Computed values

[PET-OMat-S (machine-learned potential)] Cr3V3Ge2 (space group R32): cell volume (hexagonal axes, Z = 3) = 304.5 Å³
[r²SCAN] ZnCd2Hg2Te5 (space group I-4m2): unit cell volume (20 atoms) = 678.6 Å³
[MACE-MPA-0 (machine-learned potential)] Al2NiRu2 (space group I4mm): volume of the conventional unit cell = 130.4 Å³, number of formula units Z = 2
[LDA] Zn2MgSSe2 (space group Imm2): unit cell volume = 267.2 Å³, number of formula units Z = 2, volume per atom = 22.27 Å³
[MACE-MPA-0 (machine-learned potential)] Ti4Mo3Rh (space group Pmmm): volume of the unit cell (8 atoms) = 124.6 Å³, volume per atom = 15.57 Å³
[GGA-PBE] WTiSeS (space group P3m1): unit cell volume = 62.74 Å³, number of formula units Z = 1
[r²SCAN] ZnCu2 (space group Immm): cell volume (Z = 2) = 72.48 Å³
[optPBE-vdW] MgCaGe (space group P4/nmm): unit cell volume = 143.2 Å³, number of atoms in the cell = 6
[GGA-PBEsol] WMoO5 (space group Cmmm): volume of the conventional unit cell (28 atoms) = 492.7 Å³, volume per atom = 17.60 Å³
[PBEsol+D3(BJ)] MgSr (space group Pm-3m): unit cell volume (Z = 1) = 66.62 Å³, volume per atom = 33.31 Å³
[HSE06] AgRhCaSrN (space group Pmmm): unit-cell volume (5 atoms) = 104.6 Å³
[GGA-PBEsol] BaAuO2 (space group R-3m): cell volume (hexagonal axes) = 270.9 Å³, number of formula units Z = 3
[HSE06] Zr2HfN3 (space group P2_1/m): unit cell volume = 141.2 Å³, number of formula units Z = 2
[GGA-PBE] Sn2GeSi (space group R3m): cell volume (hexagonal axes) = 348.7 Å³, number of formula units Z = 3, volume per atom = 29.06 Å³
[r2SCAN+rVV10] MoNb5Te4 (space group Cmmm): unit cell volume (20 atoms) = 445.4 Å³
[WC] WMoN2 (space group Pmc21): unit cell volume = 80.23 Å³, number of atoms in the cell = 8
[r²SCAN] Ni2PdRhGe2 (space group P4mm): unit cell volume (6 atoms) = 79.10 Å³
[PET-OMat-S (machine-learned potential)] PbBi3K2 (space group R-3m): cell volume V (hexagonal axes, Z = 3) = 664.5 Å³
[BEEF-vdW] KCu2SbSe4 (space group I-42m): unit-cell volume (Z = 2) = 447.5 Å³
[PET-OMat-S (machine-learned potential)] Ga2Co3Ge (space group Cmmm): cell volume (12 atoms) = 145.6 Å³
[r²SCAN] SnZrNa2S4 (space group C2/c): conventional cell volume = 705.6 Å³, number of atoms in the cell = 32
[r²SCAN] Y3B2 (space group Cmmm): unit-cell volume (10 atoms) = 213.0 Å³
[PET-OMat-S (machine-learned potential)] VHf3O8 (space group Pmmm): cell volume = 125.9 Å³, number of formula units Z = 1
[RPBE] Cu3Au-type Ir3Zr: unit cell volume (4 atoms) = 63.69 Å³, volume per atom = 15.92 Å³
[r2SCAN+rVV10] MgP2 (space group Pna21): cell volume V = 275.2 Å³, number of atoms in the cell = 12
[PBEsol+D3] MgCaS2 (space group P4/mmm): unit cell volume (Z = 1) = 79.59 Å³, volume per atom = 19.90 Å³
[HSE06] IrKF6 (space group R-3m): unit cell volume (hexagonal axes) = 387.9 Å³, number of formula units Z = 3
[r2SCAN+rVV10] Cs2AuInBr6 (space group Fm-3m): conventional cell volume (Z = 4) = 1312 Å³
[GAM] SnInNb4C2 (space group P-6m2): cell volume = 125.1 Å³, number of atoms in the cell = 8
[GGA-PBE] InRh2LaSb (space group I4mm): unit cell volume = 228.9 Å³, number of formula units Z = 2
[r2SCAN+SOC] Au3YGe (space group P4mm): cell volume = 100.3 Å³, number of atoms in the cell = 5
[HISS] GaCdSbSe (space group R3m): conventional cell volume (hexagonal axes) = 340.9 Å³, number of formula units Z = 3, volume per atom = 28.41 Å³